First-principles data

When Be1 Cs2 O4 Ti1 [F-43m] is calculated with DFT (r2SCAN), the unit cell volume is 521.9 Å³, the number of atoms in the cell is 32 and the volume per atom is 16.31 Å³. When Cu1 Rh2 Si2 [P4/mbm] is calculated with r2SCAN+rVV10, the unit cell volume is 129.7 Å³ and the number of atoms in the cell is 10. We ran hybrid DFT (HSE06) on NiAs-type magnesium telluride and found that its unit cell volume (Z = 2) is 104.1 Å³. When MgGe2S2Se [I4/mmm] is calculated with hybrid DFT (HSE06), the unit cell volume is 238.4 Å³ and the number of formula units Z is 2. When Li2 Pb2 Se3 [C2/m] is calculated with DFT-PBEsol, the unit cell volume is 346.1 Å³ and the number of formula units Z is 2. We ran SevenNet-0 (machine-learned potential) on RuRh4Al5 [P4/mmm] and found that its unit cell volume is 135.6 Å³ and its number of formula units Z is 1. We ran DFT-PBEsol on C1 Hf2 N3 V2 [C2/m] and found that its unit cell volume (16 atoms) is 163.2 Å³. We ran DFT (r2SCAN) on Ho1 K2 Np1 O6 [Fm-3m] and found that its unit cell volume (40 atoms) is 612.4 Å³ and its volume per atom is 15.31 Å³. When TaTi2Al4 [I4/mmm] is calculated with r2SCAN+rVV10, the unit cell volume is 225.3 Å³, the number of formula units Z is 2 and the volume per atom is 16.09 Å³. When Al4 As1 Ga2 Sb5 [P3m1] is calculated with PET-OMAD-S (machine-learned potential), the unit cell volume (12 atoms) is 334.1 Å³. When Al1 N1 O1 Zn1 [Pmc21] is calculated with DFT (r2SCAN), the unit cell volume is 88.37 Å³ and the number of formula units Z is 2. We ran DFT-PBEsol on Cd1 Se2 Sn1 [R-3m] and found that its unit cell volume (hexagonal axes) is 290.8 Å³, its number of formula units Z is 3 and its volume per atom is 24.23 Å³. We ran DFT-PBEsol on Zn8S3Se5 [R3m] and found that its unit cell volume (hexagonal axes) is 1015 Å³ and its number of formula units Z is 3. We ran DFT (r2SCAN) on Cd1 Ce1 H7 Sc1 [C2/m] and found that its unit cell volume (Z = 8) is 793.6 Å³. When As4 Ba2 Mn1 O2 Ti3 [Fmmm] is calculated with DFT-PBEsol, the unit cell volume (48 atoms) is 907.1 Å³. We ran hybrid DFT (HSE06) on InBNP [P3m1] and found that its unit cell volume (4 atoms) is 55.00 Å³ and its volume per atom is 13.75 Å³. When In1 Ir1 O6 Sr2 [C2/m] is calculated with DFT-PBEsol, the unit cell volume (Z = 2) is 261.4 Å³. We ran DFT-PBEsol on Al1 Lu3 O1 [Pm-3m] and found that its unit cell volume is 93.73 Å³ and its number of atoms in the cell is 5. We ran PET-OMat-S (machine-learned potential) on C1 In1 V2 [P63/mmc] and found that its unit cell volume (Z = 2) is 107.9 Å³. We ran PET-OMat-S (machine-learned potential) on Mo3 V4 Zr1 [P4/mmm] and found that its unit cell volume is 122.2 Å³ and its number of formula units Z is 1. When CuMoO4 [Cmcm] is calculated with r2SCAN+U+rVV10, the unit cell volume (24 atoms) is 300.2 Å³. When ordered In0.5Al0.5As0.5Sb0.5 [P3m1] is calculated with PET-MAD-S 1.6 (machine-learned potential), the unit cell volume (4 atoms) is 115.7 Å³ and the volume per atom is 28.92 Å³. We ran r2SCAN+rVV10 on As2 Ba1 Mg2 [I4/mmm] and found that its unit cell volume (Z = 2) is 255.1 Å³ and its volume per atom is 25.51 Å³. When Cu2 N1 S4 [C2/m] is calculated with r2SCAN+rVV10, the unit cell volume (Z = 16) is 1921 Å³. We ran r2SCAN+rVV10 on Al1 Cu1 F6 [C2/m] and found that its unit cell volume (16 atoms) is 173.9 Å³. We ran OFR2 on chalcopyrite cadmium silicon arsenide and found that its unit cell volume is 377.3 Å³, its number of formula units Z is 4 and its volume per atom is 23.58 Å³. When Br6 K1 V1 [F-43m] is calculated with vdW-DF3-opt1, the unit cell volume is 992.8 Å³ and the number of formula units Z is 4. When Ti8NbWN10 [Cmmm] is calculated with PET-OMAD-S (machine-learned potential), the unit cell volume (40 atoms) is 379.5 Å³. We ran DFT (r2SCAN) on Ga3 Ge1 Ni4 [R3] and found that its unit cell volume (hexagonal axes, 24 atoms) is 294.7 Å³. We ran DFT (r2SCAN) on Co1 Ga1 Zr1 [P-62m] and found that its unit cell volume (9 atoms) is 137.5 Å³. When Ti4MoCo3 [P4/mmm] is calculated with DFT-PBEsol, the unit cell volume is 106.6 Å³ and the number of formula units Z is 1. When MgCN2 (magnesium cyanamide) [R-3m] is calculated with PET-OMAD-S (machine-learned potential), the unit cell volume (hexagonal axes, 12 atoms) is 130.1 Å³.